1. Ba4HfO6 (space group R-3c), holes: HSE06+SOC highest power factor over relaxation time (300 K) 4.8 ×10¹⁰ W/(m K² s), highest power factor over relaxation time (600 K) 11 ×10¹⁰ W/(m K² s), highest power factor over relaxation time (900 K) 13 ×10¹⁰ W/(m K² s)
2. Mg₆Si₂NF (space group No. 225), +0.8% biaxial strain in the (111) plane: PET-MAD-S 1.6 (machine-learned potential) energy relative to the unstrained cell 0.934 meV/atom, mean in-plane stress, positive in tension 1.213 GPa
3. Cu₂HgGeTe₂Se₂ (space group No. 5), Sb_Ge defect, in the growth that favours it most: r²SCAN+rVV10 with HSE06 band edges formation energy with Fermi level at valence band top (charge +1) 0.64 eV, formation energy with Fermi level at valence band top (charge 0) 1.05 eV
4. Sr₃Ca₄Sn₃N₂ (space group No. 65): r²SCAN resistivity times mean free path along worst axis 263 ×10⁻¹⁶ Ω m²
5. Pt₂InGe₂ (space group No. 12): r²SCAN elastic constant (C11) 143 GPa, elastic constant (C12) 89.3 GPa, elastic constant (C13) 98.0 GPa, elastic constant (C22) 262 GPa, elastic constant (C23) 72.9 GPa, elastic constant (C33) 201 GPa
6. La₂RhPt₇P (space group No. 38): r²SCAN volume 18.4 Å³/atom
7. SrZrF6 (space group Cmme), Al on Zr's site, in the growth that favours it most: r²SCAN with HSE06 band edges (remark: further charges may be stable) formation energy with Fermi level at valence band top (charge 0) 2.74 eV, formation energy with Fermi level at valence band top (charge -1) 4.79 eV
8. Cu₂CdGeSe₂S₂(001) surface (space group No. 5), top layer half a plane of Cd, then Se, from the bulk band edges: r²SCAN surface ionization energy 4.89 eV
9. Ba₂Sr₄N₃H₃ (space group No. 12): LDA (VWN) electron effective mass 0.56 m_e
10. Fd-3m MgAl2O4(100) on Fd-3m C(100): r²SCAN+rVV10 shortest distance across 1.40 Å
11. RbInH₄ (space group No. 88): r²SCAN mean Bader charge (Rb) 0.84 e, mean Bader charge (In) 1.03 e, mean Bader charge (H) -0.47 e
12. LuMgHf₂N₄ (space group No. 119): r²SCAN bulk modulus 225 GPa
13. Sr2P2TeO9 (space group P-1): r²SCAN shear modulus 28.7 GPa, Young's modulus 74.1 GPa, Poisson ratio 0.29, density 4.35 g/cm³, hydrostatic bulk modulus 57.5 GPa, universal anisotropy index 2.3
14. Fr₅Pt₃N₃ (space group No. 189): r²SCAN+rVV10 interband ε2 (3 eV) 0.85, interband ε2 (5 eV) 3.9
15. Sc3Fe4Ge4 (space group Immm): r²SCAN states at the Fermi level 0.67 per eV per atom
16. NbFe₆P₄ (space group No. 187): r²SCAN computed band gap 0.00 eV
17. SnO₂ (100) on top of SnTe (100): r²SCAN+rVV10 with HSE06 band edges valence offset (film less substrate) -3.83 eV, conduction offset (film less substrate) -1.23 eV
18. PbCd₅Te₆ (space group No. 146): HSE06 density 5.706 g/cm³, mean distance to the nearest neighbour 2.857 Å, lattice constant a 8.224 Å, lattice constant c 22.88 Å, mean distance from the Te site to its 4 nearest neighbours 2.898 Å
19. CeNi₉Ge₄ (space group No. 140): r²SCAN electrons per atom (filled shells, Ce 5d) 2.3, band centre from the Fermi level (filled shells, Ce 5d) -3.03 eV, electrons per atom (filled shells, Ce 4f) 1.2, band centre from the Fermi level (filled shells, Ce 4f) -0.40 eV, electrons per atom (filled shells, Ni 3d) 8.9, band centre from the Fermi level (filled shells, Ni 3d) -2.06 eV
20. PbGd₂O₂ (space group No. 139): r²SCAN computed band gap with spin-orbit coupling 0.00 eV
21. ordered Ge₀.₅Si₃.₅C (space group No. 160), at 4 GPa: r²SCAN computed band gap 0.00 eV
22. Sr3CaO4 (space group Cmmm): r²SCAN formation energy -3.01 eV/atom
23. Cs₄CaSn₃Br₁₂ (space group No. 229): r²SCAN+SOC valence spin splitting 0.00 meV, valence spin splitting coefficient α 0.00 eV Å, conduction split off energy 0.39 eV, conduction spin splitting 0.00 meV, conduction spin splitting coefficient α 0.00 eV Å
24. MnSn₂O₆ (space group No. 136): r²SCAN+U energy above hull 40 meV/atom, density 6.43 g/cm³, formation energy with spin-orbit coupling -1.883 eV/atom
25. V₂MnRh (space group No. 123): r²SCAN interband ε2 (0.5 eV) 79, interband ε2 (0.75 eV) 50, interband ε2 (1 eV) 39, interband ε2 (1.25 eV) 31, interband ε2 (1.5 eV) 28, interband ε2 (2 eV) 23
26. LaSeF (lanthanum fluoride selenide) (space group No. 62): r²SCAN+rVV10 elastic constant (C11) 93.2 GPa, elastic constant (C12) 45.1 GPa, elastic constant (C13) 70.3 GPa, elastic constant (C22) 114 GPa, elastic constant (C23) 34.5 GPa, elastic constant (C33) 76.6 GPa
27. GdP₅(010) surface (space group No. 11), top layer GdP, then P, from the bulk band edges: HSE06 surface ionization energy 4.59 eV
28. Pd₃Se₂ (space group No. 155): r²SCAN mean interband ε2 from 800 to 2500 nm 39
29. SrAg₂O₂ (space group No. 141): BEEF-vdW electron effective mass 0.78 m_e
30. Cs₂CeBr₄Cl₂ (space group No. 12): r²SCAN+rVV10 highest phonon frequency 299 cm-1, highest longitudinal phonon frequency at gamma 299 cm-1, mean phonon frequency 95 cm-1, Debye temperature of the mean phonon frequency 183 K, widest phonon gap 37 cm-1, zero point energy 17.7 meV/atom
31. MgNbRhZn (space group No. 216): r²SCAN states at the Fermi level 0.12 per eV per atom
32. BaZnSiO₄ (barium zinc orthosilicate) (space group No. 173): r²SCAN density 4.70 g/cm³